Calculated properties

[r2SCAN] AlMn₂ in Cmcm, no. 63: NN Mn–Mn separation = 2.69 Å, Mn–Al nearest-neighbor distance = 2.70 Å
[r2SCAN+rVV10] MoSe₆W₂ in P3m1, no. 156: Mo–Se nearest-neighbor distance = 2.53 Å, W–Se nearest-neighbor distance = 2.53 Å
[r2SCAN] Cs₂O₇PbTa₂ in Imm2, no. 44: Ta–O nearest-neighbor distance = 1.84 Å, Pb–O nearest-neighbor distance = 2.53 Å, Cs–O nearest-neighbor distance = 2.91 Å
[r2SCAN] Fe₄Ni₁₅W in P4/mmm, no. 123: Fe–Ni nearest-neighbor distance = 2.46 Å, NN Ni–Ni separation = 2.48 Å, W–Ni nearest-neighbor distance = 2.50 Å